* SmAg₃(PO₄)₃ (Fm3̄c): r²SCAN density 4.81 g/cm³, energy above competing phases 64 meV/atom
* tetragonal GeS₂ (I4̄2d): GGA-PBEsol (remark: without LO-TO splitting) highest zone-center phonon 396 cm⁻¹
* Nb₂CP MAX phase: PBEsol with the coupling to phonons Sommerfeld coefficient γ 4.32 mJ/(mol K²)
* ReP₂ (P6₃/mmc): PET-OMAD-S (machine-learned potential) (remark: without LO-TO splitting) highest zone-center phonon 448 cm⁻¹
* face-centered cubic Ag, ε_biax = -0.75% in the (001) plane: PBEsol+SOC (remark: doubtful) density of states within about 0.2 eV of the Fermi level 0.270 states/eV per atom
* Cd3In2SiO8 (Cm): SevenNet-0 (machine-learned potential) (remark: without LO-TO splitting) highest zone-center phonon 702 cm⁻¹
* Y₃Mn₂N₅ (Immm): r²SCAN formation energy -1.3 eV per atom
* Ba(OH)2·H2O (Pmc21): r²SCAN+rVV10 density 3.79 g/cm³, energy above competing phases -3 meV/atom, cohesive energy 4.17 eV/atom; vs experiment: Ba(OH)2(H2O) (phase not stated): density 3.743 g/cm³ (298 K)
* CsRb₂Bi (F4̄3m): HSE computed band gap 0.6 eV
* Ba₃MgS₃Cl₂ (P6₃/mcm): r²SCAN formation energy -2.4 eV per atom
* LuMnFe2 (R3m): r²SCAN magnetic moment 0.3 μB per atom
* SrNiAl₂Si (I4mm): PBEsol with the coupling to phonons Sommerfeld coefficient γ 6.34 mJ/(mol K²)
* w-BN (P6₃mc): GGA-PBEsol shear modulus (Hill average) 389.5 GPa, Young's modulus (Hill average) 875.0 GPa, elastic constant C11 951.0 GPa, elastic constant C12 139.8 GPa, elastic constant C13 62.17 GPa; vs experiment: BN (cubic (c-BN), F-43m): shear modulus 405 GPa; BN (phase not stated): Young's modulus 83 GPa (ceramic, hot-pressed, 5% porosity)
* CaAuAs (F4̄3m): GGA-PBEsol Poisson's ratio (Hill average) 0.373, longitudinal speed of sound in a polycrystal 3.550 km/s, transverse speed of sound in a polycrystal 1.596 km/s, elastic Debye temperature 189.2 K
* RbNaO (P4/nmm): GGA-PBEsol lowest optical phonon at the zone centre (negative if imaginary) -104.1 cm⁻¹
* BeZr₃N₄ (R3m), wavelength: 633, thickness: 10: r²SCAN least plasma energy over polarisations 0.53 eV, width of the clear window above the lowest plasmon 0.29 eV, reflectance at 633 nm 65 %, plasmonic quality −ε1/ε2 at 633 nm 0.59, lightness L* 82, redness a* -4